DFT results

With r²SCAN+rVV10, we obtain for spinel ZnGa₂O₄ (space group Fd-3m) an incompressibility of 202 GPa. Experiment gives ZnGa2O4 (Fd-3m) a bulk modulus of 233 GPa (spinel).
With DFT-r2SCAN, we obtain for SrPt2As2 (space group P21/c) an incompressibility of 104 GPa.